Computed values

rVV10 gives C7F9N (#43) a unit cell volume (Z = 8) of 1680 Å³.
r2SCAN gives Li2AuSb (#216) a unit cell volume (Z = 4) of 281.6 Å³ and a volume per atom of 17.60 Å³.
MACE-MPA-0 (machine-learned potential) gives GeSiN2O (#9) a unit cell volume (20 atoms) of 264.5 Å³ and a volume per atom of 13.22 Å³.
r2SCAN+rVV10 gives KTl2USe4 (#10) a unit cell volume of 245.0 Å³ and a number of atoms in the cell of 8.
PBEsol+D3(BJ) gives SrH2PbO2Cl2 (#8) a unit cell volume (16 atoms) of 259.6 Å³.
r2SCAN predicts that MgTaRh2 (#225) has a unit cell volume of 243.7 Å³, a number of formula units Z of 4 and a volume per atom of 15.23 Å³.
r2SCAN gives BeSi3O (#1) a unit cell volume of 302.4 Å³, a number of formula units Z of 4 and a volume per atom of 15.12 Å³.
r2SCAN gives Cu2Ga4S6IBr (P1) a unit cell volume of 309.3 Å³, a number of formula units Z of 1 and a volume per atom of 22.09 Å³.
PBE gives TiGeO4 (#65) a unit cell volume of 122.0 Å³ and a number of formula units Z of 2.
LDA gives Nb2GaC (R3m) a unit cell volume (hexagonal axes) of 165.5 Å³ and a number of formula units Z of 3.
LDA predicts that HfTa2C3 (Immm) has a unit cell volume (Z = 2) of 133.9 Å³ and a volume per atom of 11.16 Å³.
r2SCAN gives Tl2SBr2Cl4 (I4/mmm) a unit cell volume of 496.8 Å³ and a number of atoms in the cell of 18.